Calculated properties

Formula & Space group & System & Functional & Longest P bond length in the first coordination shell [Å] & (001) out-of-plane strain [%] \\
\hline
SrTaP2O8 & C2/m & (001) in-plane biaxial strain of -2% & PBEsol & 1.559 & 2.203 \\